DFT results

[DFT (PBEsol)] TiHfO4 (space group Cmmm): volume of the conventional unit cell = 136.1 Å³, number of atoms in the cell = 12
[DFT (r2SCAN)] Ti2MoN3 (space group P-3m1): volume of the conventional unit cell = 58.16 Å³, number of formula units Z = 1
[HISS] In₆GaSb₇ (space group R3): volume of the conventional unit cell (hexagonal axes) = 1404 Å³, number of atoms in the cell = 42
[r2SCAN+rVV10] C₁₀H₁₅NO₂S (space group P2₁): volume of the conventional unit cell = 501.1 Å³, number of atoms in the cell = 58
[r2SCAN+rVV10] Li2PdH6 (space group Fm-3m): volume of the conventional unit cell (Z = 4) = 291.2 Å³
[DFT (r2SCAN)] Ba₂MgMoN₄ (space group P2₁): volume of the conventional unit cell (Z = 2) = 291.8 Å³, volume per atom = 18.24 Å³
[DFT (r2SCAN)] YCuTeSe (space group P3m1): volume of the conventional unit cell (4 atoms) = 103.4 Å³
[r2SCAN+rVV10] AgHg₂InSe₄ (space group I4̄): volume of the conventional unit cell = 452.5 Å³, number of formula units Z = 2
[DFT (PBE)] ordered PbTe₀.₇₅S₀.₂₅ (space group Pm3̄m): volume of the conventional unit cell (8 atoms) = 270.8 Å³
[DFT (r2SCAN)] ordered Sn₀.₂Si₀.₈C (space group Cm): volume of the conventional unit cell (20 atoms) = 226.2 Å³
[vdW-DF3-opt1] SrPbO2 (space group P4mm): volume of the conventional unit cell = 69.85 Å³, number of formula units Z = 1
[PET-MAD-S 1.6 (machine-learned potential)] In₃AlAs₂Sb₂ (space group Pmm2): volume of the conventional unit cell = 240.7 Å³, number of atoms in the cell = 8, volume per atom = 30.09 Å³
[BEEF-vdW] LaInF₆ (space group Fm3̄m): volume of the conventional unit cell (Z = 4) = 711.8 Å³, volume per atom = 22.24 Å³
[DFT (r2SCAN)] Y₂Hf₇N₁₀ (space group C2/m): volume of the conventional unit cell = 512.2 Å³, number of formula units Z = 2
[r2SCAN-L] CoNi3Si4 (space group P21/m): volume of the conventional unit cell (Z = 2) = 192.0 Å³
[MACE-MPA-0 (machine-learned potential)] PbSbAsO₆ (space group P312): volume of the conventional unit cell = 128.4 Å³, number of formula units Z = 1